Simulation summary

r²SCAN gives NbV6Mo [Amm2] an energy above the ground-state hull of 60 meV per atom, a cohesive energy of the solid of 5.02 eV per atom, a density of states at the Fermi level of 1.30 per eV per atom, an unenhanced Sommerfeld coefficient γ of 24.40 mJ/(mol K²) and a ρ_calc of 7.16 g/cm3.

r²SCAN predicts that Ag3Au4Ga [I4/mmm] has an energy above the ground-state hull of 39 meV per atom, a cohesive energy of the solid of 3.22 eV per atom, a density of states at the Fermi level of 0.25 per eV per atom, an unenhanced Sommerfeld coefficient γ of 4.64 mJ/(mol K²), a ρ_calc of 14.24 g/cm3 and a DFT+SOC formation energy of -0.074 eV per atom.

r²SCAN predicts that Y2MgC [P63/mmc] has an energy above the ground-state hull of 27 meV per atom, a cohesive energy of the solid of 4.69 eV per atom, a density of states at the Fermi level of 0.43 per eV per atom, an unenhanced Sommerfeld coefficient γ of 4.04 mJ/(mol K²) and a ρ_calc of 3.71 g/cm3.

r²SCAN gives Ba2Ir4In13 [Cmc21] an energy above the ground-state hull of 0.0 meV per atom, a cohesive energy of the solid of 3.78 eV per atom, a density of states at the Fermi level of 0.29 per eV per atom, an unenhanced Sommerfeld coefficient γ of 12.9 mJ/(mol K²), a ρ_calc of 9.30 g/cm3 and a DFT+SOC formation energy of -0.422 eV per atom.

r²SCAN predicts that Sr2Pd3AgSb4 [P-4m2] has an energy above the ground-state hull of 13 meV per atom, a cohesive energy of the solid of 3.65 eV per atom, a density of states at the Fermi level of 0.38 per eV per atom, an unenhanced Sommerfeld coefficient γ of 8.9 mJ/(mol K²), a ρ_calc of 7.53 g/cm3 and a DFT+SOC formation energy of -0.747 eV per atom.

r²SCAN predicts that Sr2Pt6BP [R-3m] has an energy above the ground-state hull of 59 meV per atom, a cohesive energy of the solid of 5.52 eV per atom, a density of states at the Fermi level of 0.32 per eV per atom, an unenhanced Sommerfeld coefficient γ of 7.5 mJ/(mol K²), a ρ_calc of 12.88 g/cm3 and a DFT+SOC formation energy of -0.750 eV per atom.

r2SCAN+U+rVV10 predicts that Rb3TlCr2Br9 [P-3m1] has an energy above the ground-state hull of 63 meV per atom, a density of states at the Fermi level of 0.08 per eV per atom, an unenhanced Sommerfeld coefficient γ of 2.7 mJ/(mol K²), a ρ_calc of 4.33 g/cm3 and a DFT+SOC formation energy of -1.336 eV per atom.

r²SCAN predicts that Sc4C2TeSe [P-6m2] has an energy above the ground-state hull of 0.0 meV per atom, a cohesive energy of the solid of 5.72 eV per atom, a density of states at the Fermi level of 0.19 per eV per atom, an unenhanced Sommerfeld coefficient γ of 3.60 mJ/(mol K²), a ρ_calc of 4.93 g/cm3 and a DFT+SOC formation energy of -1.204 eV per atom.